Simulation summary

Sr0.75Ca0.25V3O7 in #62, randomly substituted solid solution by r2SCAN+U -> mean magnitude of m_s(V) inside atomic spheres 0.70 μB
LaTi0.25Y0.75O3 in #62, randomly substituted solid solution by r2SCAN+U -> mean magnitude of m_s(Ti) inside atomic spheres 0.68 μB